DFT results

Q: What does PET-MAD-S 1.6 (machine-learned potential) give for simple cubic Po?
A: The cell volume is 36.82 Å³, the number of atoms in the cell is 1 and the volume per atom is 36.82 Å³.

Task: estimate the TM result for Ag3PS4 (I-42m, #121).
Answer: cell volume 341.1 Å³, number of atoms in the cell 16 and volume per atom 21.32 Å³

Task: estimate the rigid-ion Morse (force field) result for BaCaZr2O6 (Cmmm, #65).
Answer: cell volume 283.9 Å³ and number of formula units Z 2

Task: estimate the SG4 result for ZrCu4ZnAl2 (P4/mmm, #123).
Answer: cell volume 111.2 Å³ and number of atoms in the cell 8